First-principles data

| Crystal | Symmetry | Theory | Cell volume [Å³] | Number of formula units Z |
|---|---|---|---|---|
| CaMgTl₂Al | No. 22 | DFT-PBEsol | 502.6 | 4 |